Calculated properties

At the DFT-HSE06 level, chalcopyrite zinc tin phosphide (carriers: electrons) shows an electron mass in HSE06, in the lightest direction of 0.12 mₑ, an electron mass in HSE06, in the heaviest direction of 0.13 mₑ, an assured density-of-states mass of the electrons in HSE06 of 0.12 mₑ, a complexity factor of the electrons in HSE06 of 0.9, an assured complexity factor of the electrons in HSE06 of 0.9 and a least vertical distance from the electrons' band to the next, near its edge, in HSE06 of 0.00 eV.